DFT results

| formula | symmetry | case | method | remark | result |
|---|---|---|---|---|---|
| ReSnSe$_4$ | #10 | - | DFT-LDA | - | average DOS within approximately ±0.2 eV of the Fermi level 0.797 states/eV per atom; spin polarization near E$_F$ 8.96 %; highest spin magnetic moment among all atomic sites 0.276 μB |
| Hf$_4$N | #221 | uniaxial strain ∥ [001]: -2.25%, transverse dimensions constant | SCAN+rVV10 | - | average DOS within approximately ±0.2 eV of the Fermi level 0.798 states/eV per atom; energy difference ΔE with respect to the unstrained lattice 7.046 meV/atom; uniaxial stress σ (positive in tension) -6.456 GPa |
| ZnAl$_5$Y$_4$ | #38 | [100] axis strained uniaxially by -0.5% | OFR2 | - | average DOS within approximately ±0.2 eV of the Fermi level 0.768 states/eV per atom |
| Ti3MoRh2 | P-3m1 | (10-10) surface, 3.8 Å film | HSE | - | average DOS within approximately ±0.2 eV of the Fermi level 0.646 states/eV per atom |
| Hg$_5$Mn$_2$ | - | film with its surfaces parallel to the (100) planes, about 10 Å thick, with gold in place of the outermost mercury | HSE | - | average DOS within approximately ±0.2 eV of the Fermi level 0.377 states/eV per atom; spin polarization near E$_F$ -24.71 %; highest spin magnetic moment among all atomic sites 4.453 μB |
| Mn3P | - | (001) film, about 9 Å thick | r²SCAN | not the ground state | average DOS within approximately ±0.2 eV of the Fermi level 0.697 states/eV per atom; spin polarization near E$_F$ -10.55 %; highest spin magnetic moment among all atomic sites 3.974 μB |
| SnPtTe$_3$S | #156 | [11$\bar{2}$0] axis strained uniaxially by -0.5% | r2SCAN+rVV10 | - | average DOS within approximately ±0.2 eV of the Fermi level 0.342 states/eV per atom; energy difference ΔE with respect to the unstrained lattice 0.105 meV/atom; uniaxial stress σ (positive in tension) -0.304 GPa |
| CuSr$_2$O$_3$ | #71 | - | PBEsol+U+SOC | - | average DOS within approximately ±0.2 eV of the Fermi level 0.119 states/eV per atom |
| CuAu | #221 | - | DFT-LDA | - | average DOS within approximately ±0.2 eV of the Fermi level 0.283 states/eV per atom; Fermi-surface average of v$_F$ 12.61 10⁵ m/s |
| NiAl2S4 | C2/m | on the lattice of NiCr2S4 | GGA-PBEsol | - | average DOS within approximately ±0.2 eV of the Fermi level 0.418 states/eV per atom |
| RhNbTaTi | #216 | (110) face, 4.5 Å thin film | r²SCAN | doubtful | average DOS within approximately ±0.2 eV of the Fermi level 0.820 states/eV per atom |
| PbRhSrBa | #160 | - | LAK | - | average DOS within approximately ±0.2 eV of the Fermi level 0.999 states/eV per atom |
| Cu2VS4 | P-42m | +1.6% biaxial strain in the (001) plane | r2SCAN+D3(BJ) | - | average DOS within approximately ±0.2 eV of the Fermi level 0.770 states/eV per atom; energy difference ΔE with respect to the unstrained lattice 3.614 meV/atom; average in-plane stress (tensile positive) 1.618 GPa |
| Zn3SnSe2Te2 | P4/mmm | - | GGA-PBEsol | - | average DOS within approximately ±0.2 eV of the Fermi level 0.263 states/eV per atom |
| In$_2$PdLi | #225 | - | LDA (VWN) | - | average DOS within approximately ±0.2 eV of the Fermi level 0.263 states/eV per atom; Fermi-surface average of v$_F$ 10.44 10⁵ m/s |
| Mo$_3$RuCN | #44 | - | GGA-PBEsol | - | average DOS within approximately ±0.2 eV of the Fermi level 0.521 states/eV per atom; Hill-averaged shear modulus G$_H$ 105.3 GPa; Young's modulus (Voigt–Reuss–Hill average) 282.2 GPa; direction-averaged ω$_p$ 3.702 eV; product of resistivity and electron mean free path, averaged over directions 13.17 10⁻¹⁶ Ω m²; ν (Hill average) 0.340 |